Simulation summary

MACE-MPA-0 (machine-learned potential) gives ZnSe in P42/mnm a unit cell volume (Z = 4) of 199.9 Å³ and a volume per atom of 24.99 Å³.